Calculated properties

- Rb₂Au₃TlAs₂ in R3̄m: r2SCAN+rVV10 volumetric mass density 8.26 g/cm^3, E_coh per atom 3.03 eV/atom
- K4Ta6O17 in Cmmm: r²SCAN volumetric mass density 7.08 g/cm^3, E_coh per atom 6.63 eV/atom